Calculations on tetragonal Gd1 Na1 O2 [I41/amd] with r2SCAN meta-GGA yield a unit-cell volume of 226.6 Å³ and a number of atoms in the cell of 16. Calculations on orthorhombic Pb6 Se3 Te5 Zn2 [Amm2] with SevenNet-0 (machine-learned potential) yield a unit-cell volume of 1012 Å³ and a number of formula units Z of 2. Calculations on tetragonal Ga4 N1 P3 [P-4m2] with r2SCAN meta-GGA yield a unit-cell volume (8 atoms) of 141.7 Å³. Calculations on Ti2NbMo3N6 [R3] with r2SCAN meta-GGA yield a unit-cell volume (hexagonal axes) of 359.5 Å³ and a number of atoms in the cell of 36.